DFT results

r²SCAN+rVV10 predicts that La$_{6}$Sn$_{2}$TeSe$_{3}$ [C2/m] has a La 5d partial density of states at the Fermi level per eV per La atom of 0.54, a La 4f partial density of states at the Fermi level per eV per La atom of 0.094, a Sn 5s partial density of states at the Fermi level per eV per Sn atom of 0.001, a Sn 5p partial density of states at the Fermi level per eV per Sn atom of 0.19, a Te 5s partial density of states at the Fermi level per eV per Te atom of 0.002 and a Te 5p partial density of states at the Fermi level per eV per Te atom of 0.061.
r²SCAN+rVV10 gives Na$_{2}$SrNpBr$_{8}$ [P2/m] an electron effective mass at 15° from [101] of 14 m0 and an electron effective mass along b of 20 m0.
r²SCAN+rVV10 with HSE06 band edges predicts that a native Te interstitial (Te$_{\mathrm{i}}$) in GeSb$_{2}$Te$_{4}$ [R3m] (in the growth that favours it most) (remark: further charges may be stable) has a formation energy with the Fermi level at midgap of 1.28 eV.
LDA predicts that YIrSn(001) [Pnma] (15.9 Å film) has a calculated band-gap energy of 0.00 eV.